First-principles data

Calculations on LiBa4Bi3O12 (Im-3m) with r²SCAN yield a density-of-states mass of conduction electrons of 0.33 m_0, a Nc at room temperature of 4.7e+18 cm⁻³, a spacing of the two lowest CBs of 3.59 eV, a hole eff. mass of 2.7 m_0, a hole density-of-states effective mass of 6.4 m_0 and a Nv at room temperature of 4e+20 cm⁻³.

Calculations on orthorhombic Zn5Rb2P4 (Cmcm) with r²SCAN yield a density-of-states mass of conduction electrons of 0.36 m_0, a Nc at room temperature of 5.4e+18 cm⁻³, a spacing of the two lowest CBs of 0.22 eV, a hole eff. mass of 0.58 m_0, a hole density-of-states effective mass of 1.5 m_0 and a Nv at room temperature of 4.7e+19 cm⁻³.

With r²SCAN+U, we obtain for monoclinic Co2BaCs2O6 (C2/m) a density-of-states mass of conduction electrons of 16 m_0, a Nc at room temperature of 1.6e+21 cm⁻³, a separation between the lowest conduction band and the next one of the same spin of 0.96 eV, a hole eff. mass of 5.3 m_0, a hole density-of-states effective mass of 9.7 m_0 and a Nv at room temperature of 7.6e+20 cm⁻³.

Calculations on tetragonal PaCr2SrO8 (I-4m2) with r²SCAN+U yield a density-of-states mass of conduction electrons of 4.0 m_0, a Nc at room temperature of 2e+20 cm⁻³, a separation between the lowest conduction band and the next one of the same spin of 1.09 eV, an energy distance to the bottom of the conduction band of opposite spin of 0.75 eV, a hole eff. mass of 3.9 m_0 and a hole density-of-states effective mass of 2.6 m_0.

With r²SCAN+rVV10, we obtain for triclinic C5H8N6OS2 (P-1) a density-of-states mass of conduction electrons of 6.5 m_0, a Nc at room temperature of 4.2e+20 cm⁻³, a spacing of the two lowest CBs of 0.08 eV, a hole eff. mass of 16 m_0, a hole density-of-states effective mass of 11 m_0 and a Nv at room temperature of 9.4e+20 cm⁻³.

With r²SCAN+rVV10, we obtain for monoclinic Sm2CeTl3S6 (C2/m) a density-of-states mass of conduction electrons of 5.4 m_0, a Nc at room temperature of 3.2e+20 cm⁻³, a separation between the lowest conduction band and the next one of the same spin of 0.00 eV, an energy distance to the bottom of the conduction band of opposite spin of 0.17 eV, a hole density-of-states effective mass of 20 m_0 and a Nv at room temperature of 2.2e+21 cm⁻³.

With r²SCAN, we obtain for BaTeO4 (P21/c) a density-of-states mass of conduction electrons of 0.59 m_0, a Nc at room temperature of 1.1e+19 cm⁻³, a spacing of the two lowest CBs of 0.43 eV, a hole eff. mass of 2.9 m_0, a hole density-of-states effective mass of 2.7 m_0 and a Nv at room temperature of 1.1e+20 cm⁻³.

Calculations on Ba2MgIn2As4 (C2/m) with r²SCAN+rVV10 yield a density-of-states mass of conduction electrons of 0.56 m_0, a Nc at room temperature of 1e+19 cm⁻³, a spacing of the two lowest CBs of 0.53 eV, a hole eff. mass of 0.56 m_0, a hole density-of-states effective mass of 2.6 m_0 and a Nv at room temperature of 1.1e+20 cm⁻³.

Calculations on tetragonal Hf2Y2O5Se2 (I4/mmm) with r²SCAN yield a density-of-states mass of conduction electrons of 1.5 m_0, a Nc at room temperature of 4.5e+19 cm⁻³, a spacing of the two lowest CBs of 0.01 eV, a hole eff. mass of 0.73 m_0, a hole density-of-states effective mass of 2.2 m_0 and a Nv at room temperature of 8.4e+19 cm⁻³.

With r²SCAN, we obtain for LiNb(PO4)2 (C2/m) a density-of-states mass of conduction electrons of 3.0 m_0, a Nc at room temperature of 1.3e+20 cm⁻³, a spacing of the two lowest CBs of 0.12 eV, a hole eff. mass of 4.2 m_0, a hole density-of-states effective mass of 5.8 m_0 and a Nv at room temperature of 3.5e+20 cm⁻³.

Calculations on cubic SnK8Sb4 (Fd-3m) with r²SCAN+rVV10 yield a density-of-states mass of conduction electrons of 0.19 m_0, a Nc at room temperature of 2.1e+18 cm⁻³, a spacing of the two lowest CBs of 0.37 eV, a hole eff. mass of 13 m_0, a hole density-of-states effective mass of 22 m_0 and a Nv at room temperature of 2.7e+21 cm⁻³.

Calculations on monoclinic Bi2ZnCa2 (P21/c) with r²SCAN+rVV10 yield a density-of-states mass of conduction electrons of 2.5 m_0, a Nc at room temperature of 9.9e+19 cm⁻³, a spacing of the two lowest CBs of 0.00 eV, a hole eff. mass of 0.26 m_0, a hole density-of-states effective mass of 0.31 m_0 and a Nv at room temperature of 4.3e+18 cm⁻³.

Calculations on trigonal ScBaTlF6 (P312) with r²SCAN yield a density-of-states mass of conduction electrons of 1.4 m_0, a Nc at room temperature of 4.1e+19 cm⁻³, a spacing of the two lowest CBs of 1.10 eV, a hole eff. mass of 9.1 m_0, a hole density-of-states effective mass of 11 m_0 and a Nv at room temperature of 8.7e+20 cm⁻³.

Calculations on MgMnGaO4 (P4122) with r²SCAN+U yield a density-of-states mass of conduction electrons of 3.8 m_0, a Nc at room temperature of 1.8e+20 cm⁻³, a separation between the lowest conduction band and the next one of the same spin of 0.00 eV, a hole eff. mass of 11 m_0, a hole density-of-states effective mass of 15 m_0 and a Nv at room temperature of 1.4e+21 cm⁻³.

With r²SCAN+U, we obtain for Cs2UI5Cl (I4mm) a density-of-states mass of conduction electrons of 20 m_0, a Nc at room temperature of 2.2e+21 cm⁻³, a separation between the lowest conduction band and the next one of the same spin of 0.30 eV, a hole eff. mass of 7.6 m_0, a hole density-of-states effective mass of 7.4 m_0 and a Nv at room temperature of 5e+20 cm⁻³.

Calculations on tetragonal Ag5LuF8 (I-4) with r²SCAN yield a density-of-states mass of conduction electrons of 0.48 m_0, a Nc at room temperature of 8.4e+18 cm⁻³, a spacing of the two lowest CBs of 4.35 eV, a hole eff. mass of 5.5 m_0, a hole density-of-states effective mass of 10 m_0 and a Nv at room temperature of 8.4e+20 cm⁻³.